Calculated properties

crystal & symmetry & functional & unit cell volume (Z = 2) [Å³] \\
\hline
defect chalcopyrite HgGa2S4 & I-4 & r²SCAN & 320.2 \\